Simulation summary

the (001) orthorhombic CsBa4Au5 surface in Cmcm was studied in DFT-PBE, where its surface energy per unit area equals 0.23 J/m2.
Within DFT-r2SCAN, Pt2GeSi in P4/mmm (remark: without LO-TO splitting) is found to have a maximum zone-center phonon frequency (no LO-TO splitting) of 333 cm-1.
Within WC, MnP-type NiSi in Pnma is found to have a DOS near EF (about ±0.2 eV) of 0.254 states/eV per atom.
Within DFT-r2SCAN, orthorhombic HfTiO4 (hafnium titanate) in Pmc2_1 ((100) biaxial strain, ε = +1.5%) (remark: doubtful: two programs disagree under PBEsol) is found to have a static dielectric constant ε0 of 15.0. As measured, unstrained HfTiO4 (phase not stated) has a static permittivity of 34.6 (ceramic, furnace-cooled (low) form).